ordered BaMgGe0.5Si0.5 (P4mm) / r2SCAN (remark: metallic, and in good metals electrons carry most of the heat) / Pugh ratio (K/G): 1.42 / P-wave velocity VP: 4.11 km s⁻¹ / shear sound velocity: 2.48 km s⁻¹ / average sound speed v_avg: 2.74 km s⁻¹ / Debye temperature θD: 267 K / κ_min: 0.54 W/m·K
Ca2Sc4As3O2 (I4/mmm) / r2SCAN / ρλ along the worst axis: 262 ×10⁻¹⁶ Ω m²
FeCo4Ga3 (R-3m), (0001) in-plane biaxial strain of -1% / PBEsol / ε⊥ (normal to the (0001) plane): 0.728 %
SrAg2O4 (I4_1/a), T = 600 K / r2SCAN / phononic part of the thermal conductivity for heat flow along the crystallographic a axis: 6.1 W/m·K / b-axis lattice thermal conductivity: 6.1 W/m·K / κ_lat (c axis): 7.6 W/m·K